{"formula": "Ba₂F₈KLa", "sg": "I4̄m2", "xc": "r2SCAN meta-GGA", "magnitude of the La quadrupole coupling constant [MHz]": 2.83, "highest ν_NQR(La) [MHz]": 0.606, "fluorine electric field gradient (Vzz) [×10²¹ V/m²]": 1.56, "asymmetry parameter of the electric field gradient at F": 0.34}